Calculated properties

Compound & Symmetry & Functional & Result \\
\hline
F1 O5 V3 & P2/m, #10 & r2SCAN+U & field gradient Vzz (F) -8.12 ×10²¹ V/m²; field gradient's asymmetry (F) 0.66 \\
Mn1 Ru1 Ta2 & P4/mmm, #123 & DFT (r2SCAN) & field gradient Vzz (Ta) -1.50 ×10²¹ V/m²; field gradient's asymmetry (Ta) 0.20; quadrupole coupling size (Ta) 115 MHz; highest NQR line (Ta) 24.5 MHz; field gradient Vzz (Mn) -1.36 ×10²¹ V/m²; field gradient's asymmetry (Mn) 0.00 \\
Ag1 Cu2 F6 & P21/c, #14 & r2SCAN+U & field gradient Vzz (Ag) -16.8 ×10²¹ V/m²; field gradient's asymmetry (Ag) 0.11; field gradient Vzz (Cu) -21.7 ×10²¹ V/m²; field gradient's asymmetry (Cu) 0.06; quadrupole coupling size (Cu) 115 MHz; highest NQR line (Cu) 57.7 MHz \\
titanium tin carbide MAX phase & P63/mmc, #194 & DFT (r2SCAN) & field gradient Vzz (Ti) 2.31 ×10²¹ V/m²; field gradient's asymmetry (Ti) 0.00; quadrupole coupling size (Ti) 13.8 MHz; highest NQR line (Ti) 2.95 MHz; field gradient Vzz (Sn) -29.5 ×10²¹ V/m²; field gradient's asymmetry (Sn) 0.00 \\
F7 Rh1 Y1 & P21/c, #14 & DFT (r2SCAN) & field gradient Vzz (Y) -6.01 ×10²¹ V/m²; field gradient's asymmetry (Y) 0.48; field gradient Vzz (Rh) -24.5 ×10²¹ V/m²; field gradient's asymmetry (Rh) 0.05 \\
O3 Pd1 Sr2 & Immm, #71 & DFT (r2SCAN) & field gradient Vzz (Sr) -0.98 ×10²¹ V/m²; field gradient's asymmetry (Sr) 0.91; quadrupole coupling size (Sr) 7.26 MHz; highest NQR line (Sr) 1.12 MHz \\
C1 Fe1 Mn1 Sc2 Si2 & Cm, #8 & DFT (r2SCAN) & field gradient Vzz (Mn) -4.42 ×10²¹ V/m²; field gradient's asymmetry (Mn) 0.13; quadrupole coupling size (Mn) 35.2 MHz; highest NQR line (Mn) 10.5 MHz; field gradient Vzz (Fe) -4.66 ×10²¹ V/m²; field gradient's asymmetry (Fe) 0.07 \\
C4 La2 Mn1 & Ibam, #72 & DFT (r2SCAN) & field gradient Vzz (La) 5.67 ×10²¹ V/m²; field gradient's asymmetry (La) 0.62; quadrupole coupling size (La) 28.3 MHz; highest NQR line (La) 5.81 MHz; field gradient Vzz (Mn) 4.49 ×10²¹ V/m²; field gradient's asymmetry (Mn) 0.32 \\
Ce4 Nb1 O10 & R-3m, #166 & r2SCAN+U & field gradient Vzz (Nb) -16.5 ×10²¹ V/m²; field gradient's asymmetry (Nb) 0.01; quadrupole coupling size (Nb) 128 MHz; highest NQR line (Nb) 21.3 MHz \\
Ga3 In1 Y4 & Pmm2, #25 & DFT (r2SCAN) & field gradient Vzz (In) 6.59 ×10²¹ V/m²; field gradient's asymmetry (In) 0.89; quadrupole coupling size (In) 123 MHz; highest NQR line (In) 19.1 MHz \\
germylpotassium & P21/m, #11 & DFT (r2SCAN) & field gradient Vzz (K) -0.72 ×10²¹ V/m²; field gradient's asymmetry (K) 0.09; quadrupole coupling size (K) 1.05 MHz; highest NQR line (K) 0.524 MHz; field gradient Vzz (Ge) -14.6 ×10²¹ V/m²; field gradient's asymmetry (Ge) 0.08 \\
Ca1 In2 Mg4 & P42/mnm, #136 & DFT (r2SCAN) & field gradient Vzz (Ca) -0.56 ×10²¹ V/m²; field gradient's asymmetry (Ca) 0.67; quadrupole coupling size (Ca) 0.556 MHz; highest NQR line (Ca) 0.113 MHz; field gradient Vzz (Mg) 1.01 ×10²¹ V/m²; field gradient's asymmetry (Mg) 0.01 \\
Zr2NH2 & P-3m1 & DFT (r2SCAN) & field gradient Vzz (Zr) 0.72 ×10²¹ V/m²; field gradient's asymmetry (Zr) 0.00; quadrupole coupling size (Zr) 3.07 MHz; highest NQR line (Zr) 0.922 MHz; field gradient Vzz (N) -0.35 ×10²¹ V/m²; field gradient's asymmetry (N) 0.00 \\
Ba1 Br6 Ge1 Tl2 & P21/c, #14 & r2SCAN+rVV10 & field gradient Vzz (Ge) -0.67 ×10²¹ V/m²; field gradient's asymmetry (Ge) 0.40; quadrupole coupling size (Ge) 3.18 MHz; highest NQR line (Ge) 0.524 MHz \\
TiPd8Sb2 & C2/m & DFT (r2SCAN) & field gradient Vzz (Ti) -2.02 ×10²¹ V/m²; field gradient's asymmetry (Ti) 0.47; quadrupole coupling size (Ti) 12.1 MHz; highest NQR line (Ti) 2.53 MHz; field gradient Vzz (Sb) -7.32 ×10²¹ V/m²; field gradient's asymmetry (Sb) 0.48 \\
Cs4 Sc1 Te8 Y3 & R-3m, #166 & r2SCAN+rVV10 & field gradient Vzz (Y) 0.73 ×10²¹ V/m²; field gradient's asymmetry (Y) 0.32; field gradient Vzz (Sc) -0.046 ×10²¹ V/m²; field gradient's asymmetry (Sc) 0.00; quadrupole coupling size (Sc) 0.247 MHz; highest NQR line (Sc) 0.053 MHz \\
niobium tin carbide MAX phase & - & DFT (r2SCAN) & field gradient Vzz (C) 0.08 ×10²¹ V/m²; field gradient's asymmetry (C) 0.00 \\
tetragonal barium bismuth titanate & - & DFT (r2SCAN) & field gradient Vzz (Ba) 3.07 ×10²¹ V/m²; field gradient's asymmetry (Ba) 0.00; quadrupole coupling size (Ba) 17.5 MHz; highest NQR line (Ba) 8.75 MHz \\
Ag1 Ba1 Ca1 Pd1 & R3m, #160 & DFT (r2SCAN) & field gradient Vzz (Ba) -4.56 ×10²¹ V/m²; field gradient's asymmetry (Ba) 0.00; quadrupole coupling size (Ba) 26.0 MHz; highest NQR line (Ba) 13.0 MHz; field gradient Vzz (Ca) 4.72 ×10²¹ V/m²; field gradient's asymmetry (Ca) 0.00 \\
Cl8 Li5 Sc1 & Cmmm, #65 & DFT (r2SCAN) & field gradient Vzz (Sc) 0.65 ×10²¹ V/m²; field gradient's asymmetry (Sc) 0.70; quadrupole coupling size (Sc) 3.47 MHz; highest NQR line (Sc) 0.705 MHz \\
ZrV4W & F-43m & DFT (r2SCAN) & field gradient Vzz (Zr) 0.00 ×10²¹ V/m²; field gradient Vzz (V) 2.26 ×10²¹ V/m²; field gradient's asymmetry (V) 0.00; quadrupole coupling size (V) 2.84 MHz; highest NQR line (V) 0.610 MHz; field gradient Vzz (W) 0.00 ×10²¹ V/m² \\
F7 K1 Sn1 Zr1 & Pmna, #53 & DFT (r2SCAN) & field gradient Vzz (K) 1.33 ×10²¹ V/m²; field gradient's asymmetry (K) 0.95; quadrupole coupling size (K) 1.94 MHz; highest NQR line (K) 1.11 MHz; field gradient Vzz (Zr) -3.99 ×10²¹ V/m²; field gradient's asymmetry (Zr) 0.56 \\
Ag4 Bi1 Sr1 & F-43m, #216 & DFT (r2SCAN) & field gradient Vzz (Sr) 0.00 ×10²¹ V/m²; field gradient Vzz (Ag) -10.8 ×10²¹ V/m²; field gradient's asymmetry (Ag) 0.00; field gradient Vzz (Bi) 0.00 ×10²¹ V/m² \\
Ba2CaOsN4 & Pmmn & DFT (r2SCAN) & field gradient Vzz (Ba) 6.81 ×10²¹ V/m²; field gradient's asymmetry (Ba) 0.82; quadrupole coupling size (Ba) 38.8 MHz; highest NQR line (Ba) 21.5 MHz; field gradient Vzz (Ca) 1.67 ×10²¹ V/m²; field gradient's asymmetry (Ca) 0.79 \\